Calculated properties

When RbK4LiAs2 (R-3m) is calculated with DFT-r2SCAN, the volume of the conventional unit cell (hexagonal axes) is 790.7 Å³ and the number of formula units Z is 3. When NaLiTaNbO6 (No. 146) is calculated with DFT-PBEsol, the volume of the unit cell (hexagonal axes, 30 atoms) is 340.4 Å³. We ran N12 on SrZnBiF (No. 129) and found that its unit cell volume is 179.5 Å³, its number of formula units Z is 2 and its volume per atom is 22.43 Å³. We ran DFT-PBE on Na2ZnH4 (Pmn21) and found that its cell volume V is 222.6 Å³ and its number of atoms in the cell is 14. When FrAlCr2O8 (P-3m1) is calculated with r²SCAN+U, the unit cell volume (Z = 1) is 205.1 Å³. When Sr2Cd3ZnGa4 (No. 115) is calculated with DFT-PBEsol, the cell volume is 222.8 Å³ and the number of atoms in the cell is 10. We ran DFT-PBEsol on MnAl4 (No. 229) and found that its cell volume V (10 atoms) is 173.1 Å³. We ran r²SCAN+rVV10 on NaIn3S4 (No. 97) and found that its conventional cell volume is 375.4 Å³ and its number of atoms in the cell is 16. We ran GFN1-xTB (tight binding) on WMo3S7Te (No. 156) and found that its unit cell volume is 212.2 Å³ and its number of formula units Z is 1. We ran DFT-PBEsol on Ni5PbAs (P4/mmm) and found that its unit cell volume is 91.49 Å³, its number of formula units Z is 1 and its volume per atom is 13.07 Å³. We ran DFT-HSE06 on Sr2OsH6 (Fm-3m) and found that its unit-cell volume is 440.4 Å³ and its number of atoms in the cell is 36. We ran PET-MAD-S 1.6 (machine-learned potential) on Hf2AlC MAX phase (P63/mmc) and found that its unit cell volume (Z = 2) is 130.5 Å³. We ran PBE+U on EuAu4Si2 (No. 131) and found that its unit cell volume (Z = 4) is 546.3 Å³. We ran DFT-r2SCAN on La2Pd6B (No. 164) and found that its unit cell volume is 159.6 Å³ and its number of formula units Z is 1. When AuZn (No. 198) is calculated with SG4, the conventional cell volume is 124.3 Å³ and the number of formula units Z is 4. When CuAuSn (No. 139) is calculated with DFT-PBE, the unit cell volume (Z = 4) is 225.4 Å³. We ran DFT-PBEsol on Fr2CuF5 (No. 123) (remark: doubtful) and found that its cell volume V is 174.2 Å³, its number of atoms in the cell is 8 and its volume per atom is 21.77 Å³. We ran PET-OMat-S (machine-learned potential) on PuTl3 (No. 221) and found that its cell volume is 111.0 Å³ and its number of atoms in the cell is 4. We ran PET-OMat-S (machine-learned potential) on CeFe2Ga3 (P6/mmm) and found that its cell volume is 99.50 Å³ and its number of formula units Z is 1. When rock-salt ZrN is calculated with DFT-PBEsol, the conventional cell volume (8 atoms) is 94.47 Å³. We ran r²SCAN+rVV10 on Cd4As2Br3 (Pa-3) and found that its cell volume is 2011 Å³ and its number of atoms in the cell is 72. We ran PET-OMAD-S (machine-learned potential) on Au4Si (No. 20) (remark: doubtful: it relaxed to a cell whose proportions differ from the given one's by over 8%) and found that its unit cell volume is 348.8 Å³ and its number of atoms in the cell is 20. We ran DFT-HSE06 on TaNbV2O10 (No. 38) and found that its volume of the conventional unit cell is 429.5 Å³, its number of formula units Z is 2 and its volume per atom is 15.34 Å³. When HfVSn (No. 139) is calculated with DFT-r2SCAN, the cell volume V (Z = 4) is 229.8 Å³. We ran DFT-r2SCAN on Mg2Hg3S5 (I-4m2) and found that its unit cell volume is 492.5 Å³ and its number of formula units Z is 2. We ran PET-OMAD-S (machine-learned potential) on MgLu2TiO6 (No. 148) and found that its conventional cell volume (hexagonal axes) is 350.8 Å³ and its number of atoms in the cell is 30. We ran PET-OMat-S (machine-learned potential) on Pb2Si2GeC3 (No. 42) (remark: doubtful: it relaxed to a cell whose proportions differ from the given one's by over 8%) and found that its conventional cell volume is 562.3 Å³, its number of formula units Z is 4 and its volume per atom is 17.57 Å³. We ran Hartree-Fock+SOC on BeCd3TeSe3 (R3m) and found that its conventional cell volume (hexagonal axes) is 698.5 Å³, its number of formula units Z is 3 and its volume per atom is 29.11 Å³. We ran vdW-DF-cx on CaMn2O4 (No. 57) and found that its cell volume V is 299.3 Å³ and its number of formula units Z is 4. When rock-salt RbF (Fm-3m) is calculated with DFT-HSE06, the volume of the unit cell is 184.2 Å³ and the number of formula units Z is 4. When ordered GeSe0.25Te0.75 (No. 12) is calculated with DFT-r2SCAN, the unit cell volume (16 atoms) is 407.4 Å³ and the volume per atom is 25.46 Å³. We ran DFT-PBEsol on LiAlS2 (No. 122) and found that its volume of the unit cell (Z = 4) is 313.0 Å³.